Simulation summary

TiS in P6̄m2 by DFT (PBEsol) → conventional cell volume (Z = 1) 28.62 Å³
VTaNb₂Ge₂ in Immm by hybrid DFT (HSE06) → volume of the unit cell 193.1 Å³, number of atoms in the cell 12